First-principles data

Sr2GaNbO6 in #87 / DFT (r2SCAN) / constant-volume heat capacity at 50 K 35 J/(mol K) / constant-volume heat capacity at 100 K 93 J/(mol K) / constant-volume heat capacity at 200 K 165 J/(mol K) / constant-volume heat capacity at 298 K 199 J/(mol K) / constant-volume heat capacity at 600 K 234 J/(mol K) / constant-volume heat capacity at 1000 K 244 J/(mol K)
AlB2-type ScB2 in #191 / DFT (r2SCAN) / constant-volume heat capacity at 50 K 1.2 J/(mol K) / constant-volume heat capacity at 100 K 9.9 J/(mol K) / constant-volume heat capacity at 200 K 32.4 J/(mol K) / constant-volume heat capacity at 298 K 48.0 J/(mol K) / constant-volume heat capacity at 600 K 66.0 J/(mol K) / constant-volume heat capacity at 1000 K 71.4 J/(mol K)
CaFeF4 in C2/c / r²SCAN+U / constant-volume heat capacity at 50 K 21.6 J/(mol K) / constant-volume heat capacity at 100 K 63.6 J/(mol K) / constant-volume heat capacity at 200 K 112.2 J/(mol K) / constant-volume heat capacity at 298 K 130.2 J/(mol K) / constant-volume heat capacity at 600 K 144.6 J/(mol K) / constant-volume heat capacity at 1000 K 147.6 J/(mol K)
Li2B2S5 in Cmcm / DFT (r2SCAN) / constant-volume heat capacity at 50 K 37.8 J/(mol K) / constant-volume heat capacity at 100 K 86.4 J/(mol K) / constant-volume heat capacity at 200 K 145.8 J/(mol K) / constant-volume heat capacity at 298 K 174.6 J/(mol K) / constant-volume heat capacity at 600 K 207.0 J/(mol K) / constant-volume heat capacity at 1000 K 217.8 J/(mol K)
CdGa4Sb4S in #160 / r²SCAN+rVV10 / constant-volume heat capacity at 50 K 90 J/(mol K) / constant-volume heat capacity at 100 K 167 J/(mol K) / constant-volume heat capacity at 200 K 221 J/(mol K) / constant-volume heat capacity at 298 K 236 J/(mol K) / constant-volume heat capacity at 600 K 246 J/(mol K) / constant-volume heat capacity at 1000 K 248 J/(mol K)
ordered Mg0.5Zn0.5S in #122 / DFT (r2SCAN) / constant-volume heat capacity at 50 K 10.0 J/(mol K) / constant-volume heat capacity at 100 K 23.4 J/(mol K) / constant-volume heat capacity at 200 K 38.8 J/(mol K) / constant-volume heat capacity at 298 K 44.2 J/(mol K) / constant-volume heat capacity at 600 K 48.4 J/(mol K) / constant-volume heat capacity at 1000 K 49.4 J/(mol K)
Mn3TeO6 in #148 / r²SCAN+U / constant-volume heat capacity at 50 K 27 J/(mol K) / constant-volume heat capacity at 100 K 83 J/(mol K) / constant-volume heat capacity at 200 K 158 J/(mol K) / constant-volume heat capacity at 298 K 195 J/(mol K) / constant-volume heat capacity at 600 K 233 J/(mol K) / constant-volume heat capacity at 1000 K 243 J/(mol K)
Sr4ZrN4 in #2 / DFT (r2SCAN) / constant-volume heat capacity at 50 K 48.6 J/(mol K) / constant-volume heat capacity at 100 K 108.9 J/(mol K) / constant-volume heat capacity at 200 K 169.2 J/(mol K) / constant-volume heat capacity at 298 K 193.5 J/(mol K) / constant-volume heat capacity at 600 K 215.1 J/(mol K) / constant-volume heat capacity at 1000 K 221.4 J/(mol K)
Ag3CuI4 in #121 / r²SCAN+rVV10 / constant-volume heat capacity at 50 K 124.0 J/(mol K) / constant-volume heat capacity at 100 K 172.8 J/(mol K) / constant-volume heat capacity at 200 K 192.0 J/(mol K) / constant-volume heat capacity at 298 K 196.0 J/(mol K) / constant-volume heat capacity at 600 K 198.4 J/(mol K) / constant-volume heat capacity at 1000 K 199.2 J/(mol K)
CuGeF6 in #2 / DFT (r2SCAN) / constant-volume heat capacity at 50 K 28.0 J/(mol K) / constant-volume heat capacity at 100 K 72.8 J/(mol K) / constant-volume heat capacity at 200 K 132.0 J/(mol K) / constant-volume heat capacity at 298 K 160.8 J/(mol K) / constant-volume heat capacity at 600 K 188.0 J/(mol K) / constant-volume heat capacity at 1000 K 195.2 J/(mol K)
Sr2Re6S11 in R-3c / DFT (r2SCAN) / constant-volume heat capacity at 50 K 89 J/(mol K) / constant-volume heat capacity at 100 K 217 J/(mol K) / constant-volume heat capacity at 200 K 367 J/(mol K) / constant-volume heat capacity at 298 K 420 J/(mol K) / constant-volume heat capacity at 600 K 460 J/(mol K) / constant-volume heat capacity at 1000 K 469 J/(mol K)
Sr2HfMoO6 in P21/c / r²SCAN+U / constant-volume heat capacity at 50 K 39 J/(mol K) / constant-volume heat capacity at 100 K 98 J/(mol K) / constant-volume heat capacity at 200 K 169 J/(mol K) / constant-volume heat capacity at 298 K 202 J/(mol K) / constant-volume heat capacity at 600 K 235 J/(mol K) / constant-volume heat capacity at 1000 K 244 J/(mol K)
ordered Mg0.5Cd0.25Zn0.25O in #121 / DFT (r2SCAN) / constant-volume heat capacity at 50 K 6.6 J/(mol K) / constant-volume heat capacity at 100 K 15.4 J/(mol K) / constant-volume heat capacity at 200 K 30.4 J/(mol K) / constant-volume heat capacity at 298 K 38.6 J/(mol K) / constant-volume heat capacity at 600 K 46.6 J/(mol K) / constant-volume heat capacity at 1000 K 48.6 J/(mol K)
Ti7TaN8 in #225 / DFT (r2SCAN) / constant-volume heat capacity at 50 K 26 J/(mol K) / constant-volume heat capacity at 100 K 104 J/(mol K) / constant-volume heat capacity at 200 K 227 J/(mol K) / constant-volume heat capacity at 298 K 298 J/(mol K) / constant-volume heat capacity at 600 K 368 J/(mol K) / constant-volume heat capacity at 1000 K 387 J/(mol K)
In2Te5(I) (In2Te5) in #9 / r²SCAN+rVV10 / constant-volume heat capacity at 50 K 97.3 J/(mol K) / constant-volume heat capacity at 100 K 144.2 J/(mol K) / constant-volume heat capacity at 200 K 165.9 J/(mol K) / constant-volume heat capacity at 298 K 170.8 J/(mol K) / constant-volume heat capacity at 600 K 173.6 J/(mol K) / constant-volume heat capacity at 1000 K 174.3 J/(mol K)
IrBiP in #14 / DFT (r2SCAN) / constant-volume heat capacity at 50 K 20.4 J/(mol K) / constant-volume heat capacity at 100 K 42.6 J/(mol K) / constant-volume heat capacity at 200 K 61.5 J/(mol K) / constant-volume heat capacity at 298 K 68.1 J/(mol K) / constant-volume heat capacity at 600 K 72.9 J/(mol K) / constant-volume heat capacity at 1000 K 74.1 J/(mol K)
BaRh(PO4)2 in #12 / DFT (r2SCAN) / constant-volume heat capacity at 50 K 36 J/(mol K) / constant-volume heat capacity at 100 K 85 J/(mol K) / constant-volume heat capacity at 200 K 156 J/(mol K) / constant-volume heat capacity at 298 K 200 J/(mol K) / constant-volume heat capacity at 600 K 262 J/(mol K) / constant-volume heat capacity at 1000 K 284 J/(mol K)
Na5Nd4Si4O16F in I-4 / DFT (r2SCAN) / constant-volume heat capacity at 50 K 108 J/(mol K) / constant-volume heat capacity at 100 K 276 J/(mol K) / constant-volume heat capacity at 200 K 462 J/(mol K) / constant-volume heat capacity at 298 K 561 J/(mol K) / constant-volume heat capacity at 600 K 681 J/(mol K) / constant-volume heat capacity at 1000 K 720 J/(mol K)
Mo2TeSe3 in P3m1 / r²SCAN+rVV10 / constant-volume heat capacity at 50 K 33.0 J/(mol K) / constant-volume heat capacity at 100 K 84.0 J/(mol K) / constant-volume heat capacity at 200 K 126.0 J/(mol K) / constant-volume heat capacity at 298 K 138.0 J/(mol K) / constant-volume heat capacity at 600 K 146.4 J/(mol K) / constant-volume heat capacity at 1000 K 148.8 J/(mol K)
Cu2As in #129 / DFT (r2SCAN) / constant-volume heat capacity at 50 K 29.1 J/(mol K) / constant-volume heat capacity at 100 K 54.9 J/(mol K) / constant-volume heat capacity at 200 K 68.7 J/(mol K) / constant-volume heat capacity at 298 K 72.0 J/(mol K) / constant-volume heat capacity at 600 K 74.1 J/(mol K) / constant-volume heat capacity at 1000 K 74.7 J/(mol K)
NbNiB2 in #62 / DFT (r2SCAN) / constant-volume heat capacity at 50 K 5.6 J/(mol K) / constant-volume heat capacity at 100 K 25.2 J/(mol K) / constant-volume heat capacity at 200 K 54.4 J/(mol K) / constant-volume heat capacity at 298 K 72.0 J/(mol K) / constant-volume heat capacity at 600 K 90.8 J/(mol K) / constant-volume heat capacity at 1000 K 96.4 J/(mol K)
Sr2NbWN5 in #36 / DFT (r2SCAN) / constant-volume heat capacity at 50 K 36.9 J/(mol K) / constant-volume heat capacity at 100 K 83.7 J/(mol K) / constant-volume heat capacity at 200 K 140.4 J/(mol K) / constant-volume heat capacity at 298 K 171.9 J/(mol K) / constant-volume heat capacity at 600 K 207.0 J/(mol K) / constant-volume heat capacity at 1000 K 217.8 J/(mol K)
Ni2TaAl in #225 / DFT (r2SCAN) / constant-volume heat capacity at 50 K 29.6 J/(mol K) / constant-volume heat capacity at 100 K 61.6 J/(mol K) / constant-volume heat capacity at 200 K 86.0 J/(mol K) / constant-volume heat capacity at 298 K 92.8 J/(mol K) / constant-volume heat capacity at 600 K 98.0 J/(mol K) / constant-volume heat capacity at 1000 K 99.2 J/(mol K)
MnVF5·2H2O in Imma / r²SCAN+U / constant-volume heat capacity at 50 K 43 J/(mol K) / constant-volume heat capacity at 100 K 103 J/(mol K) / constant-volume heat capacity at 200 K 182 J/(mol K) / constant-volume heat capacity at 298 K 221 J/(mol K) / constant-volume heat capacity at 600 K 264 J/(mol K) / constant-volume heat capacity at 1000 K 283 J/(mol K)
SrTc2O8 in #148 / DFT (r2SCAN) / constant-volume heat capacity at 50 K 62 J/(mol K) / constant-volume heat capacity at 100 K 114 J/(mol K) / constant-volume heat capacity at 200 K 173 J/(mol K) / constant-volume heat capacity at 298 K 204 J/(mol K) / constant-volume heat capacity at 600 K 246 J/(mol K) / constant-volume heat capacity at 1000 K 263 J/(mol K)
Sm3ReO7 in #38 / DFT (r2SCAN) / constant-volume heat capacity at 50 K 44 J/(mol K) / constant-volume heat capacity at 100 K 102 J/(mol K) / constant-volume heat capacity at 200 K 180 J/(mol K) / constant-volume heat capacity at 298 K 220 J/(mol K) / constant-volume heat capacity at 600 K 257 J/(mol K) / constant-volume heat capacity at 1000 K 268 J/(mol K)
Ca3GeN3 in R-3 / DFT (r2SCAN) / constant-volume heat capacity at 50 K 16.8 J/(mol K) / constant-volume heat capacity at 100 K 60.2 J/(mol K) / constant-volume heat capacity at 200 K 116.9 J/(mol K) / constant-volume heat capacity at 298 K 142.1 J/(mol K) / constant-volume heat capacity at 600 K 165.2 J/(mol K) / constant-volume heat capacity at 1000 K 170.8 J/(mol K)
K3Ni2F7 in #139 / r²SCAN+U / constant-volume heat capacity at 50 K 58 J/(mol K) / constant-volume heat capacity at 100 K 151 J/(mol K) / constant-volume heat capacity at 200 K 236 J/(mol K) / constant-volume heat capacity at 298 K 266 J/(mol K) / constant-volume heat capacity at 600 K 290 J/(mol K) / constant-volume heat capacity at 1000 K 296 J/(mol K)
KNdTe4 in #125 / r²SCAN+rVV10 / constant-volume heat capacity at 50 K 82.8 J/(mol K) / constant-volume heat capacity at 100 K 124.8 J/(mol K) / constant-volume heat capacity at 200 K 142.8 J/(mol K) / constant-volume heat capacity at 298 K 146.4 J/(mol K) / constant-volume heat capacity at 600 K 148.8 J/(mol K) / constant-volume heat capacity at 1000 K 149.4 J/(mol K)
Fe3Al2Si4 in #63 / DFT (r2SCAN) / constant-volume heat capacity at 50 K 13.5 J/(mol K) / constant-volume heat capacity at 100 K 68.4 J/(mol K) / constant-volume heat capacity at 200 K 152.1 J/(mol K) / constant-volume heat capacity at 298 K 186.3 J/(mol K) / constant-volume heat capacity at 600 K 214.2 J/(mol K) / constant-volume heat capacity at 1000 K 220.5 J/(mol K)
Ca6NbO8 in #225 / DFT (r2SCAN) / constant-volume heat capacity at 50 K 27 J/(mol K) / constant-volume heat capacity at 100 K 117 J/(mol K) / constant-volume heat capacity at 200 K 253 J/(mol K) / constant-volume heat capacity at 298 K 309 J/(mol K) / constant-volume heat capacity at 600 K 356 J/(mol K) / constant-volume heat capacity at 1000 K 368 J/(mol K)
PbCrO(BO3) in Pnma / r²SCAN+U / constant-volume heat capacity at 50 K 21.7 J/(mol K) / constant-volume heat capacity at 100 K 47.6 J/(mol K) / constant-volume heat capacity at 200 K 90.3 J/(mol K) / constant-volume heat capacity at 298 K 116.9 J/(mol K) / constant-volume heat capacity at 600 K 151.9 J/(mol K) / constant-volume heat capacity at 1000 K 165.2 J/(mol K)